DFT results

| crystal | symmetry | system | functional | remark | result |
|---|---|---|---|---|---|
| CdIr2Se4 | Fd-3m | no spin | r2SCAN | - | density 8.74 g cm⁻³; E_coh 4.11 eV/atom |
| LaAgCdAs2 | P3m1 | - | r2SCAN | - | V/N 24.3 Å^3/atom |
| ZnInO(BO3) | C2/m | - | HSE06 | - | calculated direct gap E_g^dir 4.20 eV |
| 4H-SiC:Al,N ([Al] = 10^19.5 cm⁻³, [N] = 10^19 cm⁻³, growth temperature 1400 °C, anion share 0.7) | - | - | VASP (PBEsol) | - | decimal logarithm of the hole number density per cubic centimetre 18.45; acceptor ionisation energy 0.160 eV; common logarithm of the compensating charge per cubic centimetre 18.52; log10 of the solubility limit in cm⁻³ 19.85; supersaturation Δμ -0.211 eV |
| SnSi3 | P-4m2 | (001)-plane biaxial strain: +1.5% | GW (G₀W₀@PBE) | - | calculated minimum direct band gap 0.904 eV |
| SiGe5C2 | P-42m | P_Ge (next to 4 Ge), site fraction 1/20 | PBE | - | a-axis length 5.130 Å; c-axis lattice parameter 5.214 Å; mean dopant-site bond length (CN = 4) 2.367 Å; relative change in volume per atom -0.492 % |
| MgSn2PbO4 | I4mm | - | PBE+D3(BJ) | doubtful | directional harmonic mean hole mass ⟨1/m_h*⟩⁻¹ 1.583 m0 |
| CsCd4Sb3 | P4/mmm | - | r2SCAN | - | V/N 32.8 Å^3/atom |
| NiCu2Al | F-43m | - | r2SCAN | - | calculated bandgap energy 0.00 eV |
| Al3Ge5Si2As2 | Pmm2 | - | r2SCAN | - | formation energy per atom -0.17 eV/atom |
| Sm2ThAlC | P4_2/mmc | - | PBEsol, Reuss's bound at 300 K | - | PBEsol Reuss bulk modulus K_R at 300 K 79 GPa |
| LiInO2 | I41/amd | - | PET-OMat-S (machine-learned potential) | - | V/N 11.4 Å^3/atom |
| K6AuO2I | Fm-3m | - | r2SCAN+rVV10 | - | total magnetic moment per atom 0.00 μ_B/atom |
| inverse perovskite Ca3SnN | - | - | PBE | - | total magnetic moment per atom 0.00 μ_B/atom |
| W2Mo2Se7Te | Cm | neutral Mo_Se (site 1 of 7), calculated in a cell of 24 atoms | r2SCAN+rVV10 | - | M_tot per cell 2 μB; maximum atom-resolved spin moment 1.701 μB |
| Rb17Gd5O16 | P21/m | - | r2SCAN | the magnetic order is undecided | maximum local magnetic moment 6.79 μB; magnetization 0.00 T; energetic preference for ferromagnetism over the lowest-lying alternative ordering -1 meV per magnetic atom |